Q: What does r2SCAN meta-GGA give for Na3WO4I [P6_3mc]?
A: The total magnetic moment per formula unit is 0.00 μB.

Q: What does r2SCAN meta-GGA give for BSO4F [R3]?
A: The total magnetic moment per formula unit is 0.00 μB.

Task: estimate the r2SCAN+rVV10 result for Mg6ZnAlSbTe7 [Pm].
Answer: total magnetic moment per formula unit 0.00 μB

Q: What does r2SCAN meta-GGA give for SrC2 [C2/m]?
A: The total magnetic moment per formula unit is 0.00 μB.